Computed values

According to r2SCAN, Gd2ONF (space group P3m1) has a total spin moment of 0.00 μB/formula unit. At the r²SCAN+U+rVV10 level, ZrMoI<sub>2</sub>Br<sub>4</sub> (space group C2/m) shows a total spin moment of 2.0 μB/formula unit. According to r²SCAN+rVV10, LaCO (space group C2/m) has a total spin moment of 0.00 μB/formula unit. At the r2SCAN level, FePd<sub>3</sub> (space group P4/mmm) (remark: the magnetic order is undecided) shows a total spin moment of 0.00 μB/formula unit. According to r2SCAN, YPd15Sn4 (space group P4/mmm) has a total spin moment of 0.00 μB/formula unit. According to HSE06, Co5As (space group Cmmm) (remark: doubtful: the cell isn't fully relaxed; another spin order may be lower) has a total spin moment of 10.22 μB/formula unit. At the r2SCAN level, CrPt<sub>6</sub>Cu (space group Fm-3m) shows a total spin moment of 0.00 μB/formula unit. At the r²SCAN+D4 level, NH<sub>4</sub>GeCl<sub>3</sub> (space group R3m) shows a total spin moment of 0.00 μB/formula unit. According to r²SCAN+rVV10, ZnCr(BO<sub>3</sub>)<sub>2</sub> (space group R-3) has a total spin moment of 2.0 μB/formula unit. According to vdW-DF-cx, SnTe (space group Pnma) has a total spin moment of 0.00 μB/formula unit. At the r2SCAN level, Ag<sub>2</sub>Ga<sub>2</sub>Se<sub>3</sub>S (space group C2) shows a total spin moment of 0.00 μB/formula unit. According to r2SCAN, CeAu4Si2 (space group Cmmm, No. 65) has a total spin moment of 1.00 μB/formula unit. At the r²SCAN+rVV10 level, Ca<sub>3</sub>PbSe<sub>4</sub> (space group Pm-3m) shows a total spin moment of 0.00 μB/formula unit. According to r2SCAN, Sr<sub>2</sub>Mn<sub>3</sub>As<sub>2</sub>O<sub>2</sub> (space group I4/mmm) has a total spin moment of 0.00 μB/formula unit. According to r2SCAN, Ca<sub>2</sub>RhSi (space group P-1) has a total spin moment of 0.00 μB/formula unit. At the r²SCAN+rVV10 level, Co<sub>7</sub>Ni<sub>2</sub> (space group P-31m) shows a total spin moment of 14.11 μB/formula unit.